Computed values

r2SCAN+rVV10 predicts that K3Ho2YSe6 (space group #12) has a ΔE(VB1–VB2) of 0.00 eV.

r2SCAN gives Co3Ni (space group P63/mmc) a modulus of rigidity (G) of 115 GPa, a tensile modulus of 294 GPa, a Poisson ratio (ν) of 0.28, a theoretical density of 9.22 g/cm³, a bulk modulus B of 228 GPa and a universal anisotropic index of 0.17.

PBEsol gives NaLiSeO4 (space group I-4) a Hill-averaged shear modulus GH of 10.40 GPa, an aggregate Young's modulus Y (VRH) of 28.22 GPa, an elastic modulus C11 of 50.84 GPa, an elastic modulus C12 of 27.09 GPa and an elastic modulus C13 of 27.36 GPa.

r2SCAN gives ScPtZnAl (space group #216) a shortest Pt–Al bond length of 2.74 Å, a shortest Sc–Pt bond length of 2.74 Å and a shortest Sc–Zn bond length of 2.74 Å.

r2SCAN+rVV10 with HSE06 band edges predicts that interstitial Te in Zn4TeSe3 (space group R3m) (in the growth that favours it most) (remark: further charges may be stable) has a formation energy (charge 0, Fermi level at VBM) of 3.05 eV and a formation energy (charge -1, Fermi level at VBM) of 4.95 eV.

PBEsol predicts that Ag4Co3IrTe8 (space group #166) (-3% biaxial strain parallel to (0001)) has an electronic DOS in a window of about ±0.4 eV centered on the Fermi energy of 0.494 states/eV per atom, a strain energy per atom of 14.53 meV atom⁻¹ and a mean in-plane stress (negative in compression) of -2.895 GPa.

r2SCAN shifted to the HSE06 gap gives Ag3(NO3)2(SCN) (space group #2) a long-wavelength refractive index of 1.95, a high-frequency dielectric constant of 3.79, a n at 589 nm of 2.01, a long-wavelength refractive-index anisotropy of 0.341, a birefringence value (Δn) at λ = 589 nm of 0.382 and an Abbe number of 22.

r2SCAN+rVV10 gives Ir2WTe6 (space group P-1) a theoretical density of 9.70 g/cm³, a formation energy ΔEcp relative to the most competing phases of 36 meV atom⁻¹, an atomization energy per atom of 4.52 eV/atom and a N(EF) of 0.27 per eV per atom.

r2SCAN+rVV10 predicts that MgMnSiO4 (space group Pnma) has a modulus of rigidity (G) of 63 GPa and a tensile modulus of 163 GPa.

r2SCAN+U gives CrO(PO4) (space group Pnma) a shortest Cr–O bond length of 1.53 Å and a shortest P–O bond length of 1.53 Å.

r2SCAN predicts that CaFe2P2 (space group #139) has a maximum local spin magnetic moment μ_spin within a sphere of 2.21 μ_B.

GW (G₀W₀@r2SCAN) predicts that PtAs2 (space group #205) has a renormalisation factor Z at the valence-band maximum of 0.79 and a quasiparticle weight at the conduction band minimum of 0.78.

r2SCAN predicts that V4WFe5 (space group #123) has an interband ε2 at 3 eV of 23 and an interband ε2 at 5 eV of 10.

r2SCAN+rVV10 predicts that BaAg2ScSe4 (space group I222) has a Fermi-level DOS projected onto Ag 4d orbitals (per eV per Ag atom) of 0.20, a Fermi-level DOS projected onto Ba 5d orbitals (per eV per Ba atom) of 0.027, a Fermi-level DOS projected onto Sc 3d orbitals (per eV per Sc atom) of 0.14 and a Fermi-level DOS projected onto Se 4p orbitals (per eV per Se atom) of 0.35.

r2SCAN+rVV10 predicts that PtBi3Te (space group #11) has a σ_abs/V for a small spherical nanoparticle in water at λ = 400–700 nm of 11 μm²/μm³ and a σ_abs/V for a small spherical nanoparticle in water at λ = 700–1350 nm of 3.5 μm²/μm³.

r2SCAN+U predicts that KMnPO3F3 (space group #14) has an E_hull of 0.0 meV atom⁻¹ and a theoretical density of 3.20 g/cm³.

r2SCAN predicts that V2CrPtN (space group #123) has a net spin moment of 0.00 μ_B/atom.

r2SCAN gives LaRhGe (space group P21/c) a principal EFG component Vzz at the Ge site of 3.20 ×10²¹ V/m², a Ge-site field-gradient asymmetry parameter of 0.60, a size of the Ge NMR quadrupolar coupling CQ of 15.1 MHz and a highest-frequency Ge NQR line of 2.45 MHz.

PBEsol gives Cs3KRb2Au3Cl3 (space group #8) a volume per atom of 39.4 Å3/atom.

r2SCAN gives Ra2CePdO6 (space group Fm-3m) a m*_DOS (electrons) of 19 m0, an effective density of states for electrons at T = 300 K of 2.2e+21 per cm³, an energy separation to the next conduction band of 0.00 eV, a hole effective mass of 3.7 m0, an effective hole mass for density of states calculations of 12 m0 and an effective density of states in the valence band at 300 K of 1e+21 per cm³.

r2SCAN predicts that AgRuO4 (space group #88) has a volume per atom of 12.9 Å3/atom.

r2SCAN+rVV10 predicts that Ba5Hf4S13 (space group I4/mmm) has a single-crystal elastic constant C11 of 157 GPa, a single-crystal elastic constant C12 of 34.3 GPa, a single-crystal elastic constant C13 of 37.0 GPa, a single-crystal elastic constant C33 of 142 GPa, a single-crystal elastic constant C44 of 30.1 GPa and a single-crystal elastic constant C66 of 36.4 GPa.

r2SCAN gives ZrZnSb2 (space group #59) a theoretical density of 7.42 g/cm³, a formation energy ΔEcp relative to the most competing phases of 7 meV atom⁻¹, an atomization energy per atom of 3.54 eV/atom and a N(EF) of 0.38 per eV per atom.

HSE06 gives TaVO5 (space group #85) a high-frequency dielectric constant of 4.60, a refr. index of 2.14, a birefringence magnitude of 0.199, a reflectance R (hν < Eg) of 0.132 and an electronic polarizability of 11.8 Å³ per formula unit.